{"compound": "WO₃ (001)/La₂Si₂O₇ (011)", "method": "r²SCAN+rVV10 with HSE06 band edges", "Ev(WO₃) - Ev(La₂Si₂O₇) [eV]": -1.48, "Ec(WO₃) - Ec(La₂Si₂O₇) [eV]": -6.77}
{"compound": "GeAsSe (001)/SrCO₃ (101)", "method": "r²SCAN+rVV10 with HSE06 band edges", "Ev(GeAsSe) - Ev(SrCO₃) [eV]": 0.91, "Ec(GeAsSe) - Ec(SrCO₃) [eV]": -3.21}